| Crystal | Symmetry | System | Method | Result |
|---|---|---|---|---|
| NaPb₄S₅ | I4/m, tetragonal | (100) surface plane | r²SCAN+rVV10 | electron work function 4.8 eV |
| K₂Y₄Cu₄Se₉ | C2/m, monoclinic | (001) surface plane, top layer Se, then Y, from the bulk band edges | r²SCAN | VBM depth below vacuum 5.1 eV |
| Hf₂CoIr | Fm3̄m, cubic | - | r²SCAN | average Bader charge of Hf 1.62 e; average Bader charge of Co -0.73 e; average Bader charge of Ir -2.51 e |
| P42/mnm NiF2(110) on F-43m InSb(110) | - | - | r²SCAN+rVV10 | work per unit area to separate the interface into two free surfaces 0.873 J/m2; shortest distance across the interface 2.28 Å; interface dipole 1.24 eV |